{"compound": "Mn2NiSe4", "space_group": "C2/m", "method": "r2SCAN meta-GGA", "principal EFG component Vzz at the Ni site [×10²¹ V/m²]": -0.88, "(Vxx − Vyy)/Vzz at the Ni site": 0.49, "magnitude of CQ(Ni) [MHz]": 3.45, "frequency of the uppermost Ni NQR line [MHz]": 1.79, "principal EFG component Vzz at the Mn site [×10²¹ V/m²]": -0.26, "(Vxx − Vyy)/Vzz at the Mn site": 0.59}
{"compound": "MgLa12Si5", "space_group": "Immm", "method": "r2SCAN meta-GGA", "inverse volume compressibility [GPa]": 39.3}
{"compound": "NaBeAs", "space_group": "P-6m2", "method": "r2SCAN meta-GGA", "harmonic mean of the directional hole effective masses [m₀]": 0.538, "ΔE (vs. P63/mmc phase) [meV per atom]": 24.03}
{"compound": "Ga3Rh2Ru", "space_group": "P-3m1", "system": "Au-on-Ru substitution, 25% Au substitution", "method": "rev-vdW-DF2", "D(E) averaged from about 0.4 eV below to about 0.4 eV above EF [states/eV per atom]": 0.340}
{"compound": "zinc tin antimonide (ZnSnSb2)", "space_group": "P-4m2", "method": "r2SCAN meta-GGA", "calculated E_gap [eV]": 0.00, "measured": "ZnSnSb2 (phase not stated): band gap 0.4 eV (298 K)"}
{"compound": "Tl2SbF5", "space_group": "Cmcm", "method": "r2SCAN+rVV10", "Tl a-axis RMS displacement at 298 K [Å]": 0.153, "√⟨u_b²⟩ of Tl at 298 K [Å]": 0.157, "u_rms of Tl along c at 298 K [Å]": 0.163, "Sb a-axis RMS displacement at 298 K [Å]": 0.127, "√⟨u_b²⟩ of Sb at 298 K [Å]": 0.120, "u_rms of Sb along c at 298 K [Å]": 0.135}
{"compound": "Hf(O2)(SO4)", "space_group": "Pnma", "method": "r2SCAN meta-GGA", "electron effective mass m* [m₀]": 1.50}
{"compound": "Heusler Cu2HfAl", "space_group": "Fm-3m", "method": "r2SCAN meta-GGA", "elastic shear modulus [GPa]": 59, "Young's modulus (Y) [GPa]": 155}
{"compound": "Zn3HgCd2S6", "space_group": "P3m1", "method": "DFT (PBEsol)", "volume per atom [Å³ per atom]": 21.9}
{"compound": "AlFeTa", "space_group": "Imma", "method": "r2SCAN meta-GGA", "principal EFG component Vzz at the Al site [×10²¹ V/m²]": 1.44, "(Vxx − Vyy)/Vzz at the Al site": 0.89, "magnitude of CQ(Al) [MHz]": 5.11, "frequency of the uppermost Al NQR line [MHz]": 1.38}
{"compound": "C12H18Cl2N2O2", "space_group": "P-1", "method": "HSE06 hybrid DFT", "calculated smallest direct gap [eV]": 4.03, "calculated band gap including spin-orbit coupling [eV]": 3.97}
{"compound": "P42/mnm MgF2(110) on P4/nmm LaCuOS(001)", "method": "r2SCAN+rVV10 with HSE06 band edges", "VBM of MgF2 relative to LaCuOS [eV]": -5.84, "CBM of MgF2 relative to LaCuOS [eV]": 0.938}
{"compound": "film of cubic BaSnO3 (110) on cubic Y2Ti2O7 (110)", "method": "r2SCAN+rVV10", "work of separation [J/m²]": 1.44, "d_min (film–substrate) [Å]": 1.81, "interfacial dipole energy [eV]": 0.498}
{"compound": "Cr3NdCs3O12", "space_group": "C2/c", "method": "r2SCAN meta-GGA", "remark": "4f levels left out", "calculated smallest direct gap [eV]": 2.84}
{"compound": "elemental cerium (Ce)", "space_group": "Cmcm", "method": "r2SCAN meta-GGA", "ħω_p (intraband, unscreened) [eV]": 4.65, "minimum principal-axis bare plasma energy ħω_p,min [eV]": 4.33, "lowest plasmon frequency [eV]": 11.31, "plasmonic quality factor −ε1/ε2 at 633 nm": 0.36, "solar-weighted absorptance of an optically thick sample [%]": 28, "daylight transmission at 10 nm thickness [%]": 12}
{"compound": "In3Ta2Ti4C3", "space_group": "C2/c", "method": "r2SCAN meta-GGA", "minimum titanium–carbon bond distance d_min [Å]": 2.12, "minimum tantalum–carbon bond distance d_min [Å]": 2.13, "minimum titanium–indium bond distance d_min [Å]": 3.00}
{"compound": "InAu2Er", "space_group": "Fm-3m", "method": "r2SCAN meta-GGA", "most intense Raman peak [cm^-1]": 66}
{"compound": "α-diterbium trisulfide", "system": "Ca-on-Tb substitution, Wyckoff position 4c at (0.19, 0.25, 0.5), growth conditions giving the defect its lowest formation energy", "method": "r2SCAN with HSE06 band edges", "remark": "further charges may be stable", "E_form at the VBM (q = +1) [eV]": 0.79, "E_form at the VBM (q = -1) [eV]": 1.27}
{"compound": "NiCuZnAl", "space_group": "P4mm", "method": "r2SCAN meta-GGA", "average interband dielectric loss factor ε″ over the 800–2500 nm band": 18}
{"compound": "SnCuAgZr", "space_group": "F-43m", "method": "DFT (PBEsol)", "lowest zone-center optical phonon frequency (negative if imaginary) [cm^-1]": 109.9}
{"compound": "AuAgCuPd", "space_group": "P4mm", "method": "r2SCAN meta-GGA", "occupation n_4d per Pd atom": 9.5, "band center ε_4d − EF of occupied Pd states [eV]": -2.35, "occupation n_3d per Cu atom": 9.8, "band center ε_3d − EF of occupied Cu states [eV]": -2.31, "occupation n_4d per Ag atom": 9.9, "band center ε_4d − EF of occupied Ag states [eV]": -4.43}
{"compound": "melt-quenched amorphous Ti0.5Bi0.45Ge0.05O1.775", "method": "r2SCAN+rVV10", "remark": "a learned potential made the glass", "harmonic lattice specific heat CV at 500 K [kJ/(kg K)]": 0.416, "harmonic lattice specific heat CV at 600 K [kJ/(kg K)]": 0.429}
{"compound": "MgCu2SiSe4", "space_group": "Pmn21", "system": "+2.25% shear strain between [010] and [100]", "method": "optB88-vdW", "ΔE vs. the undeformed cell [meV per atom]": 0.702, "shear stress τ [GPa]": 0.423}
{"compound": "Ni2SrF6", "space_group": "P-31m", "method": "r2SCAN+U", "vibrational free energy at 50 K [meV per atom]": 48, "vibrational free energy at 100 K [meV per atom]": 46, "vibrational free energy at 200 K [meV per atom]": 33, "vibrational free energy at 298 K [meV per atom]": 11, "vibrational free energy at 600 K [meV per atom]": -95, "vibrational free energy at 1000 K [meV per atom]": -293}